First-principles data

| crystal | space group | method | interband ε2 (3 eV) | interband ε2 (5 eV) |
|---|---|---|---|---|
| B2 ErAu | - | r²SCAN | 6.9 | 6.5 |
| Th3CmO8 | R-3m | r²SCAN | 0.67 | 0.82 |